First-principles data

Formula  Symmetry  System  Method  Remark  Net magnetic moment [μB/atom]
SnPdSe  P2_13  -  r²SCAN+rVV10  -  0.00
Co4Ru  C2/m  (001) surface plane, 5.3 Å thick film  PBEsol  doubtful  1.23
Re2La2I  P6_3/mmc  -  r²SCAN+rVV10  -  0.00
YBC  Cmcm  -  r2SCAN  -  0.00
Bi2FeZr6  P-62m  -  PBEsol  -  0.00
BiAgLi2  Cmcm  -  r2SCAN  -  0.00
Fe2NiF6  C2/m  -  r²SCAN+U  -  0.67
LaNaSe2  I4_1/amd  -  r2SCAN  -  0.00
NaZnCrO4(OH)  P212121  -  r²SCAN+rVV10  -  0.00
YCaLiF6  P-3  -  r2SCAN  -  0.00
Pt2KSi2  P4/nmm  -  r2SCAN  -  0.00
BaK2OTe  Cmcm  -  r2SCAN  -  0.00
PtBaCl6  R-3m  -  r²SCAN+D3  -  0.00
UNCl  P4/nmm  -  r2SCAN  -  0.00
MnBO4  I-4  -  PBE  -  0.33
B5CN  C2  -  r2SCAN  -  0.00
NaAlSi2P4  I-4  -  r2SCAN  -  0.00
Hf2FePt  Fm-3m  -  r2SCAN  the magnetic order is undecided  0.00
Na4Al2Si4O13  I-42m  -  r2SCAN  -  0.00
CuCsBr3  I4/mmm  -  HSEsol  -  0.00
SiO2  Cmcm  -  PBE  -  0.00
ordered Sr0.5Ca0.5PdH2  P4/mmm  -  r2SCAN  -  0.00
TlLaMg2O5  Cmcm  -  r2SCAN  -  0.00
ZnFeSb4  P2_1/c  -  PBE  -  0.00
SnRb2Sb2Se6  P-3  -  r²SCAN+rVV10  -  0.00
AgRbCsBr3  Cmcm  -  HSEsol  -  0.00
Ca4SbAsO  I4mm  -  r2SCAN  -  0.00
KBC7  R-3m  -  r2SCAN  -  0.00
SrGe2O  R3m  -  r2SCAN  -  0.00
AuCaCl3  P2/m  -  r²SCAN+rVV10  -  0.00
CaMgMn2Ge2  P4mm  -  r2SCAN  -  0.00
In2Zn3Te6  R3  -  HSE06+D3  -  0.00